- MoB2S4 (P-6m2): r²SCAN+rVV10 crystallographic density Dx 3.73 g/cm^3, energy relative to the most stable decomposition products 23 meV atom⁻¹, cohesive energy Ec 5.10 eV atom⁻¹
- amorphous Ge37Sb25S38: r²SCAN+rVV10 (remark: a learned potential made the glass) dens. 4.418 g/cm^3, elastic modulus (E) 35.831 GPa, mean number of nearest neighbours 3.000, average nearest-neighbor bond length 2.486 Å, formation energy E_f -0.083 eV atom⁻¹
- In2B (C2/m): r²SCAN crystallographic density Dx 6.41 g/cm^3, cohesive energy Ec 3.61 eV atom⁻¹, density of states at the Fermi level 0.31 per eV per atom
- Ba2NpMoO6 (C2/m): r²SCAN+U crystallographic density Dx 7.65 g/cm^3
- amorphous 76.4SiO2·12.4B2O3·11.2MgO: r²SCAN+rVV10 (remark: a learned potential made the glass) dens. 2.231 g/cm^3, elastic modulus (E) 54.741 GPa, ⟨CN_cation⟩ 3.793, average nearest-neighbor bond length 1.617 Å, formation energy E_f -2.862 eV atom⁻¹
- La2Sn2O7 (Fd-3m): r²SCAN crystallographic density Dx 6.75 g/cm^3, energy relative to the most stable decomposition products -120 meV atom⁻¹, cohesive energy Ec 5.93 eV atom⁻¹
- Cd9Br16 (R-3): r²SCAN+rVV10 crystallographic density Dx 5.50 g/cm^3, energy relative to the most stable decomposition products 133 meV atom⁻¹, cohesive energy Ec 2.30 eV atom⁻¹
- ordered In0.5Ga0.5S (Pnma): r²SCAN+rVV10 crystallographic density Dx 4.42 g/cm^3, energy relative to the most stable decomposition products 28 meV atom⁻¹, cohesive energy Ec 3.67 eV atom⁻¹
- a-(ZnO)0.784(SnO2)0.186(Ga2O3)0.031: r²SCAN+rVV10 (remark: a learned potential made the glass) mass density ρm 5.84 g/cm^3
- monoclinic K2TeCl6: r²SCAN+rVV10 crystallographic density Dx 2.72 g/cm^3, energy relative to the most stable decomposition products -60 meV atom⁻¹, cohesive energy Ec 2.88 eV atom⁻¹ [experiment: K2TeCl6 (phase not stated): density = 2.645 g/cm³]
- Rb3CuO2 (P4_12_12): r²SCAN+U crystallographic density Dx 4.17 g/cm^3, energy relative to the most stable decomposition products 8 meV atom⁻¹
- MnPd2F6 (P4_2/mnm): r²SCAN+U crystallographic density Dx 5.13 g/cm^3, energy relative to the most stable decomposition products 12 meV atom⁻¹
- Hf3C2N (P-3m1): r²SCAN+rVV10 crystallographic density Dx 13.07 g/cm^3, energy relative to the most stable decomposition products 7 meV atom⁻¹, cohesive energy Ec 8.19 eV atom⁻¹, density of states at the Fermi level 0.15 per eV per atom
- amorphous As11Te50Se39: r²SCAN+rVV10 (remark: a learned potential made the glass) mass density ρm 5.22 g/cm^3
- ordered In0.2Al0.8Sb (Imm2): r²SCAN+rVV10 crystallographic density Dx 4.57 g/cm^3, energy relative to the most stable decomposition products 3 meV atom⁻¹, cohesive energy Ec 3.39 eV atom⁻¹
- CuScSeS (C2/m): r²SCAN crystallographic density Dx 4.65 g/cm^3, energy relative to the most stable decomposition products 1 meV atom⁻¹, cohesive energy Ec 4.74 eV atom⁻¹